Computed values

Compound, Space group, Method, Result
Zn2NiFe3O8, C2/m, r2SCAN+U, cell volume V 295.4 Å³; number of atoms in the cell 28; volume per atom 10.55 Å³
antifluorite K2Se, -, PBEsol, volume of the unit cell (12 atoms) 436.2 Å³
Si5C3, #215, PET-MAD-S 1.6 (machine-learned potential), volume of the conventional unit cell (Z = 1) 99.67 Å³
BaMg4, #139, MACE-MPA-0 (machine-learned potential), unit cell volume 320.6 Å³; number of atoms in the cell 10; volume per atom 32.06 Å³
YSc3Ni4, #166, PBEsol, cell volume (hexagonal axes) 387.3 Å³; number of atoms in the cell 24
NbMo2NiB3, #63, r2SCAN+rVV10, conventional cell volume (Z = 4) 293.4 Å³
BaPdAs2, #63, r2SCAN, unit-cell volume 377.9 Å³; number of atoms in the cell 16; volume per atom 23.62 Å³
Ti2PtPdIn2, #187, PBEsol, unit-cell volume (6 atoms) 101.4 Å³; volume per atom 16.91 Å³